Computed values

Formula & Symmetry & Functional & Result \\
\hline
Nb2GaSb3 & P-4m2, no. 115 & r2SCAN & volume of the unit cell (6 atoms) 122.7 Å³ \\
NaGaSe2 & I-42d & r2SCAN & volume of the unit cell 422.6 Å³; number of atoms in the cell 16 \\
KLaNb2O6 & P4/mmm & MACE-MPA-0 (machine-learned potential) & volume of the unit cell (10 atoms) 134.9 Å³ \\
Ga4Ge4Te3S & Pm & rVV10 & volume of the unit cell 334.0 Å³; number of formula units Z 1 \\
LiMoN2F4 & I-4 & r2SCAN & volume of the unit cell (Z = 2) 217.8 Å³ \\
V6CrGe & Pm-3, no. 200 & SCAN & volume of the unit cell 103.1 Å³; number of atoms in the cell 8 \\
Cs5PtSb2 & R-3m & r2SCAN+rVV10 & volume of the unit cell (hexagonal axes) 1025 Å³; number of atoms in the cell 24 \\
BeInAlSe4 & I-4, no. 82 & r2SCAN+rVV10 & volume of the unit cell (Z = 2) 333.9 Å³ \\
Sn4GeC3 & P-43m, no. 215 & PET-OMAD-S (machine-learned potential) & volume of the unit cell 149.8 Å³; number of formula units Z 1 \\
Ga2BPAs2 & Imm2, no. 44 & PET-OMat-S (machine-learned potential) & volume of the unit cell 228.9 Å³; number of atoms in the cell 12 \\
MgP4 & P21/c & r2SCAN & volume of the unit cell 591.3 Å³; number of formula units Z 6; volume per atom 19.71 Å³ \\
Cu2SiTe3 & Cm & HSE06 & volume of the unit cell 315.7 Å³; number of formula units Z 2 \\
S & Cmmm, no. 65 & SevenNet-l3i5 (machine-learned potential) & volume of the unit cell 34.06 Å³; number of atoms in the cell 2 \\
PdPtGeSi & Pm, no. 6 & PBE & volume of the unit cell 127.8 Å³; number of atoms in the cell 8 \\
Na5AuO2Te & P4/mmm & PBEsol & volume of the unit cell (9 atoms) 192.0 Å³; volume per atom 21.33 Å³ \\
Sr3NiGa2 & Pnma, no. 62 & r2SCAN & volume of the unit cell (24 atoms) 717.8 Å³ \\
Cu2CoPbSe4 & I-42m, no. 121 & PET-OMat-S (machine-learned potential) & volume of the unit cell (16 atoms) 378.2 Å³; volume per atom 23.64 Å³ \\
Ta3W2CN4 & P3m1, no. 156 & r2SCAN+SOC & volume of the unit cell (10 atoms) 106.0 Å³; volume per atom 10.60 Å³ \\
CaPtAl6 & P4/mmm, no. 123 & r2SCAN & volume of the unit cell 154.9 Å³; number of formula units Z 1 \\
Nb5Al2C3 & R-3m, no. 166 & PET-OMAD-S (machine-learned potential) & volume of the unit cell (hexagonal axes) 411.1 Å³; number of atoms in the cell 30 \\
ZrTi3N4Cl4 & Cmm2 & PET-OMat-S+D3(BJ) (machine-learned potential) & volume of the unit cell (24 atoms) 411.8 Å³ \\
4H-Si & - & PBE & volume of the unit cell (8 atoms) 164.0 Å³; volume per atom 20.50 Å³ \\
IrSn2 & Fm-3m, no. 225 & PBEsol & volume of the unit cell (12 atoms) 254.5 Å³; volume per atom 21.21 Å³ \\
La6Al3ZnCd2 & Cmmm, no. 65 & PET-MAD-S 1.6 (machine-learned potential) & volume of the unit cell (Z = 2) 678.8 Å³ \\